Calculated properties

silicon(001) with an AuZn overlayer
functional: r²SCAN
interface energy E_int: 0.68 J m⁻²

As2CePd3 (C2/m, no. 12)
functional: r²SCAN
E_f: -0.9 eV per atom

LaGd3O4Br4 (Amm2)
functional: r2SCAN+rVV10
V/N: 21 Å³ per atom

AgF6InMg (P42nm, no. 102)
functional: r²SCAN
position of the strongest infrared absorption band: 460 cm⁻¹
I_IR of the strongest band: 474 km/mol
total IR intensity: 2089 km/mol
largest ω_LO among the polar modes: 549 cm⁻¹